First-principles data

Crystal, Space group, Functional, Result
Ag₂Cu₃Ru₄, Imm2, PET-OMat-S (machine-learned potential), volume of the unit cell 253.4 Å³; number of formula units Z 2
Zr₂C, P3̄m1, r2SCAN-L, volume of the unit cell 52.09 Å³; number of atoms in the cell 3